r²SCAN gives monoclinic BeP2 (beryllium phosphide) (space group No. 15) a Frohlich binding (hole) of 2 meV and a Frohlich binding (electron) of 2 meV. r²SCAN predicts that γ-MnP4 has a Frohlich binding (hole) of 14 meV and a Frohlich binding (electron) of 17 meV.